[r2SCAN-L] Ni2GaS3 (Cm), Imm2 order (remark: doubtful: it includes the strain energy of another functional's geometry): configurational energy (Cc ordering taken as zero) = 6.581 meV/atom